First-principles data

## Co₂N (#58)
r²SCAN results
remark: without LO-TO splitting
highest phonon wavenumber at q = 0 (without LO–TO splitting): 614 cm⁻¹

## C₂₄H₁₆S₂ (#4), at 1 GPa
HSE06+D3(BJ) results
remark: doubtful: the cell isn't fully relaxed; without LO-TO splitting
highest phonon wavenumber at q = 0 (without LO–TO splitting): 3230 cm⁻¹

## C₂H₅N₃OS (#14)
r2SCAN+rVV10 results
remark: without LO-TO splitting
highest phonon wavenumber at q = 0 (without LO–TO splitting): 3536 cm⁻¹

## PNSe (#24)
MACE-MPA-0 (machine-learned potential) results
remark: without LO-TO splitting
highest phonon wavenumber at q = 0 (without LO–TO splitting): 909 cm⁻¹